Computed values

crystal & functional & unit-cell volume (6 atoms) [Å³] & volume per atom [Å³] \\
\hline
matlockite-type bismuth(III) oxychloride & r²SCAN & 115.0 & 19.16 \\